Simulation summary

1. Mg2YNi2 (I4/mmm): PBEsol+DMFT largest lasting moment of a d shell in the paramagnet 0.042 μB, largest instantaneous moment of a d shell 0.931 μB, mass enhancement of the quasiparticles 1.151